Simulation summary

Q: What does r²SCAN give for Y2MnC2 [C2/m]?
A: The largest local spin moment inside an integration sphere is 2.35 μB.